Calculations on Cr2Bi3 (space group Pm) with r2SCAN+rVV10 yield a conventional cell volume (80 atoms) of 2112 Å³ and a volume per atom of 26.40 Å³. Calculations on In2Se2S (space group I41md) with r²SCAN yield a unit cell volume of 681.0 Å³ and a number of atoms in the cell of 20. With PET-MAD-S 1.6 (machine-learned potential), we obtain for rhombohedral Zn$_{3}$CdMgTe$_{5}$ (space group R3m, rhombohedral) a unit cell volume (hexagonal axes) of 923.6 Å³ and a number of formula units Z of 3. With GGA-PBE, we obtain for rhombohedral GaInTe$_{2}$ (space group R$\bar{3}$m, rhombohedral) a unit-cell volume (hexagonal axes) of 342.1 Å³, a number of atoms in the cell of 12 and a volume per atom of 28.51 Å³. With HSEsol, we obtain for Mg4Mo2O9 (space group C2/c) a cell volume V of 622.2 Å³, a number of atoms in the cell of 60 and a volume per atom of 10.37 Å³. Calculations on monoclinic Ga$_{2}$Cu$_{2}$Pt (space group C2/m, monoclinic) with r²SCAN yield a volume of the conventional unit cell of 135.2 Å³ and a number of formula units Z of 2. With GGA-PBEsol, we obtain for tetragonal Ti$_{4}$Zr (space group I4/m, tetragonal) a unit cell volume of 177.7 Å³, a number of atoms in the cell of 10 and a volume per atom of 17.77 Å³. With r²SCAN, we obtain for orthorhombic Al$_{3}$Sr$_{4}$Ge (space group Pmm2, orthorhombic) a volume of the unit cell (Z = 1) of 258.8 Å³. With GGA-PBEsol, we obtain for tetragonal Co$_{2}$Fe$_{3}$ (space group I4/mmm, tetragonal) a unit cell volume of 109.9 Å³ and a number of formula units Z of 2. Calculations on orthorhombic Al$_{6}$Ag$_{6}$Ti (space group Immm, orthorhombic) with EAM (force field) yield a unit cell volume (Z = 2) of 477.4 Å³. Calculations on C15 ZrZn2 (space group Fd-3m) with optB88-vdW yield a cell volume of 402.1 Å³ and a number of formula units Z of 8. With PET-OMAD-S (machine-learned potential), we obtain for ZnSiN2 (space group I-42d) a volume of the unit cell (Z = 4) of 163.8 Å³.